Calculated properties

| compound | symmetry | functional | Im(ñ) of the film at 248 nm | film refractive index at 248 nm |
|---|---|---|---|---|
| spinel Co3S4 | - | r2SCAN with the gap of HSE06, with independent particles | 1.88 | 2.51 |
| Bi4Mn3ScO12 | C2 | r2SCAN with the gap of HSE06, with independent particles | 0.29 | 2.81 |